| compound | symmetry | functional | remark | result |
|---|---|---|---|---|
| Al$_{0.86}$Y$_{0.14}$O$_{1.5}$ glass | - | r²SCAN with HSE06's shift | a learned potential made the glass | computed Tauc gap 5.773 eV; refractive index at 633 nm 1.714 |
| RbSr3Cu4Cl12 | R32 | r²SCAN+U+rVV10 | - | nearest neighbours (Cu–Cl) 2.19 Å; nearest neighbours (Sr–Cl) 2.85 Å; nearest neighbours (Rb–Cl) 3.29 Å |
| Hf$_2$ON$_2$ | #11 | DFT (r2SCAN) | - | electron mass (at 4° from a) 0.31 m_e; electron mass (along b) 0.64 m_e; electron mass (at 4° from the normal to the ab plane) 2.3 m_e |
| Zn$_2$LaBiO$_6$ | #148 | hybrid DFT (HSE06) | doubtful | hole mass (harmonic mean over directions) 1.516 m_e |